Simulation summary

[HSE06 hybrid DFT] boron nitride, migration of the copper interstitial, hexagonal, net charge 0, unpaired electrons: 1 (remark: this method missed its lab check): (0 0 1) in-plane migration barrier = 0.20 eV